crystal, space group, system, theory, result, observed
monoclinic Ru₂V₅, "C2/m, #12", -, r²SCAN, energy above the hull (EAH) 0.0 meV/atom; cohesive energy of the solid 5.50 eV/atom; density of states at the Fermi level 0.61 per eV per atom; bare electronic specific heat coefficient γ 10.01 mJ/(mol K²); mass per unit volume 8.23 g/cc, -
orthorhombic Ni₅Fe₂V, "Fmm2, #42", -, r²SCAN, energy above the hull (EAH) 88 meV/atom; cohesive energy of the solid 4.73 eV/atom; density of states at the Fermi level 0.76 per eV per atom; bare electronic specific heat coefficient γ 14.32 mJ/(mol K²); mass per unit volume 8.48 g/cc, -
TiAl3, P63/mmc, -, PBEsol+DMFT, Sommerfeld coefficient 6.260 mJ/(mol K²), -
NiCu3, Pmmn, -, r²SCAN, energy above the hull (EAH) 40 meV/atom; cohesive energy of the solid 4.04 eV/atom; density of states at the Fermi level 0.40 per eV per atom; bare electronic specific heat coefficient γ 3.80 mJ/(mol K²); mass per unit volume 9.28 g/cc, -
tetragonal NiCePN, "P4/nmm, #129", -, r²SCAN, energy above the hull (EAH) 0.0 meV/atom; cohesive energy of the solid 5.50 eV/atom; density of states at the Fermi level 0.45 per eV per atom; bare electronic specific heat coefficient γ 4.20 mJ/(mol K²); mass per unit volume 7.22 g/cc, -
cubic Mg₃N₂ (magnesium nitride), "Ia-3, #206", -, "r2SCAN, harmonic", "upper edge divided by lower edge of the lowest-frequency gap in the r2SCAN phonon spectrum (set to 1 without a gap) 1; phonon zero-point energy computed with the r2SCAN functional 73.1 meV/atom; lattice vibrational entropy (r2SCAN, T = 298 K) 72.5 J/(mol K)", standard entropy = 88 J/(mol K) (cubic)
VTi₃, -, "(110) film, ≈11-Å-thick layer", PBEsol+DMFT, Sommerfeld coefficient 17.672 mJ/(mol K²), -
tetragonal Ni₂LaSi₂, "I4/mmm, #139", -, r²SCAN, energy above the hull (EAH) 0.0 meV/atom; cohesive energy of the solid 5.29 eV/atom; density of states at the Fermi level 0.71 per eV per atom; bare electronic specific heat coefficient γ 8.40 mJ/(mol K²); mass per unit volume 6.37 g/cc, -
tetragonal In₄AuIr, "P4/mmm, #123", -, r²SCAN, energy above the hull (EAH) 0.0 meV/atom; cohesive energy of the solid 3.67 eV/atom; density of states at the Fermi level 0.46 per eV per atom; bare electronic specific heat coefficient γ 6.54 mJ/(mol K²); mass per unit volume 10.49 g/cc; formation energy with SOC -0.320 eV/atom, -
tetragonal Al₃ZnRh₄, "I4/mmm, #139", -, r²SCAN, energy above the hull (EAH) 0.0 meV/atom; cohesive energy of the solid 5.29 eV/atom; density of states at the Fermi level 0.18 per eV per atom; bare electronic specific heat coefficient γ 3.36 mJ/(mol K²); mass per unit volume 8.78 g/cc, -
monoclinic Pd₄RhCo, "C2/m, #12", -, r²SCAN, energy above the hull (EAH) 79 meV/atom; cohesive energy of the solid 4.37 eV/atom; density of states at the Fermi level 0.88 per eV per atom; bare electronic specific heat coefficient γ 12.42 mJ/(mol K²); mass per unit volume 11.38 g/cc, -
VSe5, Cmcm, -, r2SCAN+rVV10, Cv (T = 50 K) 49.2 J/(mol K); Cv (T = 100 K) 97.8 J/(mol K); Cv (T = 200 K) 131.4 J/(mol K); Cv (T = 298 K) 141.0 J/(mol K); Cv (T = 600 K) 147.6 J/(mol K); Cv (T = 1000 K) 148.8 J/(mol K), -
AlB2-type chromium diboride (CrB2), "P6/mmm, #191", "[1-100], [11-20] shear strain component = +2.25%", PBEsol+DMFT, Sommerfeld coefficient 18.243 mJ/(mol K²), unstrained CrB2 (P6/mmm): Sommerfeld coefficient = 13.59 mJ/(mol K²)
trigonal AuV₈Nb₃, "P3m1, #156", -, r²SCAN, energy above the hull (EAH) 73 meV/atom; cohesive energy of the solid 5.02 eV/atom; density of states at the Fermi level 1.01 per eV per atom; bare electronic specific heat coefficient γ 28.6 mJ/(mol K²); mass per unit volume 8.18 g/cc; formation energy with SOC -0.021 eV/atom, -
tetragonal PtPd₂Ni, "P4/mmm, #123", -, r²SCAN, energy above the hull (EAH) 55 meV/atom; cohesive energy of the solid 4.65 eV/atom; density of states at the Fermi level 1.32 per eV per atom; bare electronic specific heat coefficient γ 12.40 mJ/(mol K²); mass per unit volume 13.76 g/cc; formation energy with SOC -0.018 eV/atom, -
tetragonal Cr₄ScC₄, "I4/m, #87", in the unit cell of YCr₄C₄, PBEsol+DMFT, Sommerfeld coefficient 25.398 mJ/(mol K²), -
SrAu2InAl, I-4m2, -, r²SCAN, energy above the hull (EAH) 63 meV/atom; cohesive energy of the solid 3.55 eV/atom; density of states at the Fermi level 0.50 per eV per atom; bare electronic specific heat coefficient γ 5.90 mJ/(mol K²); mass per unit volume 8.92 g/cc; formation energy with SOC -0.642 eV/atom, -
orthorhombic Ni₂PtCo₃W₂, "Pmm2, #25", -, PBEsol+DMFT, Sommerfeld coefficient 18.424 mJ/(mol K²), -
cubic AuNi₃N, "Pm-3m, #221", -, PBEsol+DMFT, Sommerfeld coefficient 34.975 mJ/(mol K²), -
MoSiB4, P6/mmm, -, PBEsol+DMFT, Sommerfeld coefficient 7.164 mJ/(mol K²), -
Ni3Au4, I4/mmm, -2.4% uniaxial strain along [100], PBEsol+DMFT, Sommerfeld coefficient 36.855 mJ/(mol K²), -
orthorhombic GaNiTa, "Cmcm, #63", -, "r2SCAN, harmonic, at constant volume", "constant-volume heat capacity at 298 K (r2SCAN, harmonic approximation) 69.9 J/(mol K)", -
orthorhombic Zr₂KTe₆, "Amm2, #38", -, r2SCAN+rVV10, energy above the hull (EAH) 0.0 meV/atom; cohesive energy of the solid 4.07 eV/atom; density of states at the Fermi level 0.13 per eV per atom; bare electronic specific heat coefficient γ 2.88 mJ/(mol K²); mass per unit volume 5.82 g/cc; formation energy with SOC -0.960 eV/atom, -
Hf3SnO8, P2, -, r²SCAN, vibrational contribution to the entropy at 50 K 16 J/(mol K); vibrational contribution to the entropy at 100 K 58 J/(mol K); vibrational contribution to the entropy at 200 K 151 J/(mol K); vibrational contribution to the entropy at 298 K 233 J/(mol K); vibrational contribution to the entropy at 600 K 412 J/(mol K); vibrational contribution to the entropy at 1000 K 558 J/(mol K), -
Mg14FeSn, Amm2, -, r²SCAN, energy above the hull (EAH) 100 meV/atom; cohesive energy of the solid 1.94 eV/atom; density of states at the Fermi level 0.39 per eV per atom; bare electronic specific heat coefficient γ 14.9 mJ/(mol K²); mass per unit volume 2.47 g/cc; formation energy with SOC 0.051 eV/atom, -
anti-CdI2-type dititanium oxide (Ti2O), "P-3m1, #164", -, "r2SCAN, harmonic", "upper edge divided by lower edge of the lowest-frequency gap in the r2SCAN phonon spectrum (set to 1 without a gap) 1.08; phonon zero-point energy computed with the r2SCAN functional 57.9 meV/atom; lattice vibrational entropy (r2SCAN, T = 298 K) 56.4 J/(mol K)", -
nitratine (NaNO3), R-3c, -, r²SCAN, Cv (T = 50 K) 23.0 J/(mol K); Cv (T = 100 K) 49.5 J/(mol K); Cv (T = 200 K) 70.0 J/(mol K); Cv (T = 298 K) 82.0 J/(mol K); Cv (T = 600 K) 104.5 J/(mol K); Cv (T = 1000 K) 115.5 J/(mol K), heat capacity = 93.1 J/(mol K) (298 K)
monoclinic SiTe₂ (silicon ditelluride), "P2₁/c, #14", -, "r2SCAN, harmonic", "upper edge divided by lower edge of the lowest-frequency gap in the r2SCAN phonon spectrum (set to 1 without a gap) 1.16; phonon zero-point energy computed with the r2SCAN functional 31.5 meV/atom; lattice vibrational entropy (r2SCAN, T = 298 K) 119.7 J/(mol K)", -
tetragonal SnZn₂GeN₄, "I-4, #82", -, r²SCAN, vibrational contribution to the entropy at 50 K 8.0 J/(mol K); vibrational contribution to the entropy at 100 K 36.8 J/(mol K); vibrational contribution to the entropy at 200 K 96.8 J/(mol K); vibrational contribution to the entropy at 298 K 148.8 J/(mol K); vibrational contribution to the entropy at 600 K 265.6 J/(mol K); vibrational contribution to the entropy at 1000 K 362.4 J/(mol K), -
hexagonal SnTa₂B, "P6₃/mmc, #194", -, r²SCAN, energy above the hull (EAH) 58 meV/atom; cohesive energy of the solid 6.76 eV/atom; density of states at the Fermi level 0.48 per eV per atom; bare electronic specific heat coefficient γ 4.48 mJ/(mol K²); mass per unit volume 12.63 g/cc; formation energy with SOC -0.426 eV/atom, -
CaSc4Al5, P4/mmm, -, r²SCAN, energy above the hull (EAH) 36 meV/atom; cohesive energy of the solid 4.03 eV/atom; density of states at the Fermi level 0.43 per eV per atom; bare electronic specific heat coefficient γ 10.1 mJ/(mol K²); mass per unit volume 2.91 g/cc, -
monoclinic ZnBa₂GeO, "P2₁/m, #11", -, r2SCAN+rVV10, vibrational contribution to the entropy at 50 K 30.5 J/(mol K); vibrational contribution to the entropy at 100 K 80.5 J/(mol K); vibrational contribution to the entropy at 200 K 151.5 J/(mol K); vibrational contribution to the entropy at 298 K 198.0 J/(mol K); vibrational contribution to the entropy at 600 K 283.0 J/(mol K); vibrational contribution to the entropy at 1000 K 346.0 J/(mol K), -